DFT results

formula, space group, system, theory, remark, tensile surface stress averaged over directions [N/m]
trigonal holmium oxysulfide (Ho₂O₂S), P-3m1, "(0001) facet, O termination above Ho", r²SCAN, 4f levels left out, 4.6
triclinic C₂₀H₄₄Li₂N₄, P-1, "(001) facet, H termination above H (out of CH₂), CH (out of CH₂), H (out of CH₂), CH, CH (out of CH₂) and 2 H", r2SCAN+rVV10, -, 0.0
indium orthovanadate-V, -, "(010) facet, 2 O termination above In", r²SCAN, -, 0.7
orthorhombic Ba₃Ti₂O₇ (barium titanium oxide), Fmm2, "(250) facet, BaO₂ (out of Ba₃Ti₂O₇) termination above BaTiO₂ (out of Ba₃Ti₂O₇), Ba₂TiO₅ (out of Ba₃Ti₂O₇), Ba₂Ti₂O₅ (out of Ba₃Ti₂O₇) and Ba₃Ti₂O₇", r²SCAN, -, -0.4
monoclinic Ga₂Se₅ (gallium selenide), C2/m, "(10-1) facet, half a plane of Se termination above Se and Se", r2SCAN+rVV10, -, 0.0
hexagonal InNb₃S₆ (indium niobium sulfide), P6₃/mcm, "(0001) facet, half a plane of In termination above 3 S", r²SCAN, -, -0.7
Mo2RuB2, Pnnm, "(100) surface, ending in Mo over RuB2", r²SCAN, -, 2.9
tetragonal Sc₅BSe₄, I4/m, "(110) facet, Se termination above Sc", r²SCAN, -, 1.6
orthorhombic intermetallic CaRhIn₄, Pmma, "(100) facet, half a plane of In termination above In and CaRhIn", r²SCAN, -, 0.3
tetragonal AgIn₂AsTe₂, I-4m2, "(100) facet, AgIn₂AsTe₂ termination above AgIn₂AsTe₂", r2SCAN+rVV10, -, 0.6
orthorhombic (pentafluorophenyl)silver(I) (AgC₆F₅), Cmcm, "(110) facet, F termination above F, C, CF and C", r2SCAN+rVV10, -, 0.0
cubic copper tantalum telluride (Cu₃TaTe₄), P-43m, "(100) facet, half a plane of Cu termination above 2 Te", r2SCAN+rVV10, -, 0.0
monoclinic CoRh₂Se₄ (cobalt rhodium selenide), C2/m, "(20-1) facet, Se termination above Rh, Se and Co", r²SCAN, -, 0.8
orthorhombic ScAlGe (scandium aluminum germanide), Cmcm, "(130) facet, Ge termination above Sc", r²SCAN, -, 1.9
triclinic SrP₁₅ (strontium phosphide), P-1, "(1-13) facet, 3 P termination above half a plane of P, 2 P, P, 3 P, half a plane of P and Sr", r2SCAN+rVV10, -, 0.1
Ag2Ni2AsO6, C2/m, "(001) surface, ending in half a plane of Ag over 3 O", r²SCAN, -, 0.1
monoclinic rhenium dioxytrifluoride (ReO₂F₃), P2₁/c, "(100) facet, F termination above O", r2SCAN+rVV10, -, 0.0
orthorhombic ordered TiGe₁.₅Si₀.₅, C222₁, "(130) facet, Ti₂Ge₃Si termination above Ti₂Ge₃Si", r²SCAN, -, 1.0
tetragonal ZnIn₂SnSb₄ (zinc indium tin antimonide), I-42m, "(001) facet, half a plane of In termination above 2 Sb", r2SCAN+rVV10, -, 0.5
cubic intermetallic CoPt₃, Pm-3m, "(111) facet, CoPt₃ termination above CoPt₃", r²SCAN, -, 3.5
monoclinic cupric tetrafluoroborate (Cu(BF₄)₂), C2/m, "(110) facet, F termination above F and B", r2SCAN+rVV10, -, 0.2
rock-salt ScAs, Fm-3m, "(111) surface, ending in half a plane of As over Sc", r²SCAN, -, -0.6
CsCl-type GdCu, -, "(110) facet, GdCu termination above GdCu", r²SCAN, -, 1.4
Ag2CdSiSe2S2, C2, "(100) surface, ending in half a plane of Ag over Se", r²SCAN, -, -0.1